DFT results

| Crystal | Symmetry | System | Functional | Phonon frequency below which 50% of the heat is carried [cm-1] | Phonon frequency below which 90% of the heat is carried [cm-1] |
|---|---|---|---|---|---|
| PtSnS4 | C2/m | at 600 K | r2SCAN+rVV10 | 68 | 125 |
| AgFeV2O7 | P-1 | at 300 K | r2SCAN+U | 81 | 331 |
| hexagonal Cs2NaBi | P63/mmc | at 300 kelvin | r2SCAN+rVV10 | 26 | 54 |
| AcHS | P63/mmc | at 300 K | r2SCAN meta-GGA | 67 | 120 |
| rutile plumbic oxide | - | at 300 kelvin | r2SCAN meta-GGA | 68 | 178 |
| orthorhombic MgBeO2 | Pna21 | at 300 kelvin | r2SCAN meta-GGA | 110 | 319 |
| cubic NdPdBi | F-43m | at 600 kelvin | r2SCAN+rVV10 | 51 | 95 |
| orthorhombic ruthenium diboride | - | at 600 kelvin | r2SCAN meta-GGA | 137 | 235 |
| baddeleyite-type tantalum oxide nitride | - | at 300 kelvin | r2SCAN meta-GGA | 88 | 230 |
| orthorhombic dineodymium tritelluride | Pnma | at 300 kelvin | r2SCAN+rVV10 | 44 | 108 |
| Ga2SeS2 | Imm2 | at 600 K | r2SCAN meta-GGA | 52 | 108 |
| monoclinic magnesium wolframate | C2/c | at 600 kelvin | r2SCAN+rVV10 | 62 | 401 |
| tetragonal Ba2AgSbO6 | I4/m | at 300 kelvin | r2SCAN meta-GGA | 57 | 181 |
| trigonal YCuS2 | P3m1 | at 300 kelvin | r2SCAN meta-GGA | 42 | 122 |
| KLi3B4O8 | R-3 | at 600 K | r2SCAN meta-GGA | 58 | 152 |
| triclinic Ca2AlTiSi2O9F | P1 | at 300 kelvin | r2SCAN meta-GGA | 110 | 332 |
| NiCrF6 | R-3 | at 300 K | r2SCAN+U | 71 | 174 |
| monoclinic BiRuS | P21/c | at 600 kelvin | r2SCAN meta-GGA | 41 | 79 |
| trigonal SrRhRuO6 | P312 | at 600 kelvin | r2SCAN meta-GGA | 68 | 266 |
| rhombohedral Ba4Ir3NbO12 | R-3m | at 600 kelvin | r2SCAN meta-GGA | 60 | 242 |
| tetragonal BiFeO4 | I41md | at 600 kelvin | r2SCAN+U | 64 | 179 |
| La2CrO2Se2 | P-1 | at 600 K | r2SCAN meta-GGA | 55 | 356 |
| monoclinic chromium antimony triselenide | P21/m | at 300 kelvin | r2SCAN+rVV10 | 34 | 92 |
| AgAsO4 | C2/c | at 300 K | r2SCAN meta-GGA | 52 | 179 |